Formula	Symmetry	Functional	Volume of the unit cell (hexagonal axes) [Å³]	Number of formula units Z	Volume per atom [Å³]
Y<sub>2</sub>CBr<sub>2</sub>	R-3m	HSE06+D3	359.0	3	23.93